At the r2SCAN+U level, CeTiO3Cl (space group C2/m) shows a local magnetic moment on Ce of 0.92 μ_B.